With r2SCAN with HSE06 band edges, we obtain for Ca_Te in CaTe₂O₅ (space group P2₁/c) (4e site, x = 0.35, y = 0.14, z = 0.49, in the growth limit that most favours the defect) (remark: further charges may be stable) a ΔH_f (E_F = E_VBM + E_g/2) of 1.86 eV.